compound; symmetry; theory; calculated band gap [eV]
Rh6AuGa5 intermetallic; #65; DFT-r2SCAN; 0.0
Pd2US4 (palladium uranium sulfide); #88; DFT-HSE06; 1.6